Calculated properties

Calculations on C1 Ca2 Co2 Si1 in Immm with r2SCAN meta-GGA yield an energy above the convex hull of 10 meV atom⁻¹, a cohesive energy (E_coh) of 4.64 eV atom⁻¹, a total DOS at the Fermi energy of 0.25 per eV per atom, a bare Sommerfeld coefficient of 3.54 mJ/(mol K²) and a density ρ of 3.91 g/cm3.

With r2SCAN meta-GGA, we obtain for Ba1 Ga4 Pt3 in P4/mmm an energy above the convex hull of 47 meV atom⁻¹, a cohesive energy (E_coh) of 4.57 eV atom⁻¹, a total DOS at the Fermi energy of 0.43 per eV per atom, a bare Sommerfeld coefficient of 8.16 mJ/(mol K²), a density ρ of 10.46 g/cm3 and a heat of formation with spin-orbit effects included of -0.740 eV atom⁻¹.

With r2SCAN+rVV10, we obtain for Br2 Cu3 O6 Te2 in C2/m an entropy of lattice vibrations at 50 K of 53 J/(mol K), an entropy of lattice vibrations at 100 K of 135 J/(mol K), an entropy of lattice vibrations at 200 K of 266 J/(mol K), an entropy of lattice vibrations at 298 K of 365 J/(mol K), an entropy of lattice vibrations at 600 K of 566 J/(mol K) and an entropy of lattice vibrations at 1000 K of 725 J/(mol K).

Calculations on Ba2ZrF8 in Pnma with r2SCAN, quasi-harmonic to first order, at constant pressure, with the electrons' part, if any yield a Cp(300 K) from r2SCAN of 248 J/(mol K).

Calculations on Mg3Co2Zn in Fd-3m (double counting: fixed, bands: pbesol, kelvin: 600) with PBEsol+DMFT at 600 K with a fixed double counting yield a smaller of the magnetic-ion shares of the valence and conduction band edge states in DMFT, taken as 0 when no gap exists or a wide band sets it of 0.00 % and an electronic heat capacity coefficient by DMFT of 18.6 mJ/(mol K²).

Calculations on Br4 Cl2 Ni1 Rb2 in I4/mmm with r2SCAN+U+rVV10 yield an energy above the convex hull of 132 meV atom⁻¹, a total DOS at the Fermi energy of 0.31 per eV per atom, a bare Sommerfeld coefficient of 6.66 mJ/(mol K²) and a density ρ of 4.14 g/cm3.

Calculations on Al2 La2 Pb3 in C2/m with r2SCAN, quasi-harmonic to first order, at constant pressure, with the electrons' part, if any yield a Cp(300 K) from r2SCAN of 175.7 J/(mol K).

With PBEsol+DMFT, we obtain for As2 Co2 Ti1 in P-3m1 an electronic specific heat coefficient of 14.325 mJ/(mol K²).

With r2SCAN+rVV10, we obtain for Ag2 Cl8 Sb1 Sr1 in P2/m an energy above the convex hull of 79 meV atom⁻¹, a cohesive energy (E_coh) of 3.10 eV atom⁻¹, a total DOS at the Fermi energy of 0.25 per eV per atom, a bare Sommerfeld coefficient of 7.1 mJ/(mol K²), a density ρ of 3.68 g/cm3 and a heat of formation with spin-orbit effects included of -1.296 eV atom⁻¹.

With r2SCAN meta-GGA, we obtain for Al2 Mg2 Pd3 in R-3m an energy above the convex hull of 56 meV atom⁻¹, a cohesive energy (E_coh) of 4.00 eV atom⁻¹, a total DOS at the Fermi energy of 0.27 per eV per atom, a bare Sommerfeld coefficient of 4.48 mJ/(mol K²) and a density ρ of 6.13 g/cm3.

With r2SCAN meta-GGA, we obtain for B5 Mg1 Ni12 in Immm an energy above the convex hull of 95 meV atom⁻¹, a cohesive energy (E_coh) of 5.12 eV atom⁻¹, a total DOS at the Fermi energy of 0.43 per eV per atom, a bare Sommerfeld coefficient of 18.2 mJ/(mol K²) and a density ρ of 7.79 g/cm3.

With DFT (PBEsol), we obtain for B4P2AsSb in P-4m2 a lowest q = 0 optical phonon frequency ν_opt (minus sign if imaginary) of 124.8 cm⁻¹, an αV/3 (300 K) of 3.703 ppm/K, a CTE perpendicular to c at 300 K of 3.580 ppm/K, an αc at 300 K of 3.947 ppm/K, a Grüneisen γ(300 K) of 0.782 and an isobaric heat capacity at 300 K of 132.48 J/(mol K).

Calculations on RuRh3Ga4 in P4/mmm with r2SCAN meta-GGA yield an energy above the convex hull of 0.0 meV atom⁻¹, a cohesive energy (E_coh) of 4.92 eV atom⁻¹, a total DOS at the Fermi energy of 0.21 per eV per atom, a bare Sommerfeld coefficient of 3.92 mJ/(mol K²) and a density ρ of 10.61 g/cm3.

Calculations on Ge2 Ni1 Rh4 in R-3m with r2SCAN meta-GGA yield an energy above the convex hull of 5 meV atom⁻¹, a cohesive energy (E_coh) of 5.28 eV atom⁻¹, a total DOS at the Fermi energy of 0.47 per eV per atom, a bare Sommerfeld coefficient of 7.77 mJ/(mol K²) and a density ρ of 10.34 g/cm3.

With r2SCAN meta-GGA, we obtain for Cd1 Mg3 O4 in Cmmm a lowest q = 0 optical phonon frequency ν_opt (minus sign if imaginary) of 157.4 cm⁻¹, an αV/3 (300 K) of 11.24 ppm/K, a Grüneisen γ(300 K) of 1.728, an isobaric heat capacity at 300 K of 160.56 J/(mol K) and a S at 298.15 K of 140.08 J/(mol K).

With r2SCAN meta-GGA, we obtain for Ni2 Pt3 Sr1 in P6/mmm an energy above the convex hull of 23 meV atom⁻¹, a cohesive energy (E_coh) of 5.20 eV atom⁻¹, a total DOS at the Fermi energy of 0.59 per eV per atom, a bare Sommerfeld coefficient of 8.34 mJ/(mol K²), a density ρ of 12.94 g/cm3 and a heat of formation with spin-orbit effects included of -0.493 eV atom⁻¹.

With r2SCAN meta-GGA, we obtain for LaTa2Al4 in I4/mmm an energy above the convex hull of 75 meV atom⁻¹, a cohesive energy (E_coh) of 5.23 eV atom⁻¹, a total DOS at the Fermi energy of 0.62 per eV per atom, a bare Sommerfeld coefficient of 10.22 mJ/(mol K²), a density ρ of 7.49 g/cm3 and a heat of formation with spin-orbit effects included of -0.348 eV atom⁻¹.

Calculations on Fe4 Nb1 W1 in P-3m1 with r2SCAN meta-GGA yield an energy above the convex hull of 84 meV atom⁻¹, a cohesive energy (E_coh) of 5.45 eV atom⁻¹, a total DOS at the Fermi energy of 0.80 per eV per atom, a bare Sommerfeld coefficient of 11.34 mJ/(mol K²), a density ρ of 10.4 g/cm3 and a heat of formation with spin-orbit effects included of 0.060 eV atom⁻¹.

Calculations on AlB2-type TiB2 (under uniaxial strain of -2.25% in the [11-20] direction) with PBEsol+DMFT yield an electronic specific heat coefficient of 1.035 mJ/(mol K²). Experiment gives unstrained TiB2 (P6/mmm) a Sommerfeld coefficient of 1.401 mJ/(mol K²).

Calculations on MnVO4 in C2/m with a learned potential, harmonic, on a structure that the potential relaxed and DFT didn't yield a first phononic band gap edge ratio from a machine-learned interatomic potential (upper/lower, 1 when there is no gap) of 1.11, a zero-point vibrational energy (ZPVE) from a machine-learning interatomic potential of 75.6 meV atom⁻¹ and a harmonic lattice entropy at 298 K from ML force field phonons of 104.4 J/(mol K).

With r2SCAN+rVV10, we obtain for As1 B1 F1 H4 N1 O4 in Cc an entropy of lattice vibrations at 100 K of 37 J/(mol K), an entropy of lattice vibrations at 200 K of 96 J/(mol K), an entropy of lattice vibrations at 298 K of 149 J/(mol K), an entropy of lattice vibrations at 600 K of 276 J/(mol K) and an entropy of lattice vibrations at 1000 K of 394 J/(mol K).

With DFT (PBEsol), we obtain for O1 Sc3 Sn1 in Pm-3m a lowest q = 0 optical phonon frequency ν_opt (minus sign if imaginary) of 150.4 cm⁻¹, an αV/3 (300 K) of 12.65 ppm/K, a Grüneisen γ(300 K) of 1.837, an isobaric heat capacity at 300 K of 118.35 J/(mol K) and a S at 298.15 K of 150.00 J/(mol K).

Calculations on Mg1 P1 Te3 in C2/m with r2SCAN+rVV10 yield an entropy of lattice vibrations at 50 K of 36.0 J/(mol K), an entropy of lattice vibrations at 100 K of 83.0 J/(mol K), an entropy of lattice vibrations at 200 K of 150.0 J/(mol K), an entropy of lattice vibrations at 298 K of 194.5 J/(mol K), an entropy of lattice vibrations at 600 K of 278.5 J/(mol K) and an entropy of lattice vibrations at 1000 K of 341.5 J/(mol K).

Calculations on C8H10FeO4 in P-1 with r2SCAN+rVV10 yield an isochoric molar heat capacity at 50 K of 39 J/(mol K), an isochoric molar heat capacity at 100 K of 85 J/(mol K), an isochoric molar heat capacity at 200 K of 150 J/(mol K), an isochoric molar heat capacity at 298 K of 207 J/(mol K), an isochoric molar heat capacity at 600 K of 350 J/(mol K) and an isochoric molar heat capacity at 1000 K of 446 J/(mol K).

With r2SCAN meta-GGA, we obtain for Ni3Sn2 with Pd on 5 of 12 Ni sites a relative formation volume of -11.70 %, a heat of formation of -0.3844 eV/atom and a ΔE vs. competing phases of 0.0110 eV/atom.

With r2SCAN meta-GGA, we obtain for Al7 Co6 Nd7 in P4/mbm an energy above the convex hull of 56 meV atom⁻¹, a total DOS at the Fermi energy of 0.43 per eV per atom, a bare Sommerfeld coefficient of 20.4 mJ/(mol K²), a density ρ of 6.44 g/cm3 and a μ_net without 4f moments of 0.00 μB per formula unit.

Calculations on Al8 Cr4 Si3 in P-1 with r2SCAN meta-GGA yield an energy above the convex hull of 129 meV atom⁻¹, a cohesive energy (E_coh) of 3.86 eV atom⁻¹, a total DOS at the Fermi energy of 0.22 per eV per atom, a bare Sommerfeld coefficient of 7.7 mJ/(mol K²) and a density ρ of 4.04 g/cm3.

With r2SCAN meta-GGA, we obtain for Fe7 Ni2 Y3 in R-3m an energy above the convex hull of 78 meV atom⁻¹, a cohesive energy (E_coh) of 4.58 eV atom⁻¹, a total DOS at the Fermi energy of 0.51 per eV per atom, a bare Sommerfeld coefficient of 14.4 mJ/(mol K²) and a density ρ of 6.94 g/cm3.

With PBEsol+DMFT, we obtain for Mo5 Ti1 in Cmmm an electronic specific heat coefficient of 6.852 mJ/(mol K²).

With r2SCAN meta-GGA, we obtain for Mn1 S8 Sc3 Tl3 in R-3m an energy above the convex hull of 42 meV atom⁻¹, a cohesive energy (E_coh) of 4.40 eV atom⁻¹, a total DOS at the Fermi energy of 0.03 per eV per atom, a bare Sommerfeld coefficient of 0.9 mJ/(mol K²), a density ρ of 4.91 g/cm3 and a heat of formation with spin-orbit effects included of -1.358 eV atom⁻¹.

With PBEsol+DMFT, we obtain for Al1 Cr3 Y2 in R-3m an electronic specific heat coefficient of 43.596 mJ/(mol K²).

Calculations on Mn1 Nb2 W1 in Fm-3m with r2SCAN meta-GGA yield an energy above the convex hull of 97 meV atom⁻¹, a cohesive energy (E_coh) of 5.96 eV atom⁻¹, a total DOS at the Fermi energy of 0.61 per eV per atom, a bare Sommerfeld coefficient of 5.80 mJ/(mol K²), a density ρ of 10.94 g/cm3 and a heat of formation with spin-orbit effects included of 0.063 eV atom⁻¹.